Sn(100) deposited on zircon-type HfSiO$_{4}$(101) was studied in r2SCAN+rVV10 (remark: this method failed a lab check: a work of adhesion's change between two substrates), where its ideal work of separation equals 0.74 J/m2, its min(W$_{sep}$, 2γ_metal) equals 0.74 J/m2 and its wetting angle equals 75 deg. the hexagonal Mg(0001)/monoclinic NbAs$_{2}$(20$\bar{1}$) interface was studied in r2SCAN+rVV10, where its ideal work of separation equals 1.98 J/m2, its minimum distance across the interface d$_{min}$ equals 2.57 Å and its work function difference (film minus the substrate) equals -1.18 eV. Within r2SCAN+rVV10, the fcc Ag(110)/cation-ordered rock-salt Li$_{3}$NbO$_{4}$(100) interface, fit 3 (remark: this method failed a lab check: work of separation) is found to have an ideal work of separation of 0.554 J/m2. the cubic ScSe(100)/δ-NbN(100) interface was studied in r2SCAN+rVV10, where its ideal work of separation equals 1.35 J/m2, its minimum distance across the interface d$_{min}$ equals 2.14 Å and its work function difference (film minus the substrate) equals -0.156 eV. the bcc Li(110)/orthorhombic TiSi(210) interface, fit 3 was studied in r2SCAN+rVV10, where its ideal work of separation equals 1.75 J/m2, its minimum distance across the interface d$_{min}$ equals 2.50 Å and its work function difference (film minus the substrate) equals -1.11 eV. Within r2SCAN+rVV10, the orthorhombic BaZnOS(010)/cubic PbSe(100) interface is found to have an ideal work of separation of 0.386 J/m2, a minimum distance across the interface d$_{min}$ of 3.04 Å and an interfacial dipole energy of 0.0283 eV. the MAX-phase Ti$_{2}$AlN(0001)/δ-Ni$_{2}$Si(100) interface was studied in r2SCAN+rVV10, where its ideal work of separation equals 4.79 J/m2, its minimum distance across the interface d$_{min}$ equals 2.22 Å and its work function difference (film minus the substrate) equals 0.31 eV. Fm-3m NaI(100) on I4/mcm RbN3(112), fit 4 was studied in r2SCAN+rVV10, where its ideal work of separation equals 0.281 J/m2, its minimum distance across the interface d$_{min}$ equals 2.40 Å and its interfacial dipole energy equals 0.897 eV. Within r2SCAN+rVV10, P4/mmm NbRu(111) on R-3m SrCN2(01-12) (remark: this method failed a lab check: work of separation) is found to have an ideal work of separation of 1.58 J/m2. Within r2SCAN+rVV10, Cmc21 MoP2(021) on P63/mcm Hf5Al3N(10-11) is found to have an ideal work of separation of 3.63 J/m2, a minimum distance across the interface d$_{min}$ of 2.24 Å and a work function difference (film minus the substrate) of 0.92 eV. Within r2SCAN+rVV10, the hexagonal BaAg$_{5}$(11$\bar{2}$1)/triclinic HfZrO$_{4}$(001) [baddeleyite (001)] interface (remark: this method failed a lab check: work of separation) is found to have an ideal work of separation of 0.98 J/m2. Within r2SCAN+rVV10, the orthorhombic GeS(100)/hexagonal MoTe$_{2}$(0001) interface is found to have an ideal work of separation of 0.34 J/m2, a minimum distance across the interface d$_{min}$ of 3.57 Å and an interfacial dipole energy of 0.08 eV.